Calculated properties

crystal	symmetry	method	a-axis hole mass m_h,a [m0]
Cs5Au2OI	Immm	r2SCAN+rVV10	0.35